Computed values

Formula & Symmetry & Theory & Lowest optical phonon frequency at Γ (imaginary shown as negative) [cm⁻¹] & Directionally averaged linear coefficient of thermal expansion (CTE) at 300 K [10⁻⁶/K] & Thermodynamic Grüneisen parameter γ$_{th}$ at 300 K & Constant-pressure heat capacity at 300 K [J/(mol K)] & Absolute entropy at 298.15 K [J/(mol K)] \\
\hline
cubic YGa$_{3}$ & Pm$\bar{3}$m, #221 & DFT-r2SCAN & 76.66 & 18.77 & 1.955 & 100.52 & 157.68 \\